Computed values

crystal  space group  system  functional  remark  result  measured
Li2O (dilithium oxide)  No. 136  +1.5% uniaxial strain along [100]  PBEsol  -  length of lattice vector c 3.061 angstrom; crystallographic density D_x 1.765 g cm⁻³; mean nearest-neighbor separation 1.890 angstrom; min. O–1NN distance 1.890 angstrom; maximum distance from O to its first-shell neighbors 1.909 angstrom; average transverse strain -0.727 %  unstrained Li2O (Fm-3m): density 2.013 g/cm³ (given as specific gravity)
FrInO2  I-42d  -1% uniaxial strain along [100]  r²SCAN  -  length of lattice vector c 8.644 angstrom; crystallographic density D_x 7.023 g cm⁻³; mean nearest-neighbor separation 2.320 angstrom; min. O–1NN distance 2.058 angstrom; maximum distance from O to its first-shell neighbors 2.061 angstrom; average transverse strain 0.427 %  -
CsHS  I4/m  Cl substituting for S, 1 in 8  r²SCAN  -  length of lattice vector c 9.045 angstrom; mean separation between the doped site and its nearest neighbour (NN) 2.750 angstrom; relative change in volume per atom 0.278 %  -
CsKPF6  P3m1  -  PBEsol  doubtful  length of lattice vector c 5.457 angstrom  -
Li2MnSnSe4  No. 82  -1.5% biaxial strain in the (110) plane  r²SCAN  -  length of lattice vector c 11.34 angstrom; crystallographic density D_x 4.166 g cm⁻³; mean nearest-neighbor separation 2.524 angstrom; min. Li–1NN distance 2.508 angstrom; maximum distance from Li to its first-shell neighbors 2.577 angstrom; out-of-plane strain ε_⊥ for the (110) orientation 1.333 %  unstrained Li2MnSnSe4 (orthorhombic): density 4.126 g/cm³ (calculated from X-ray cell)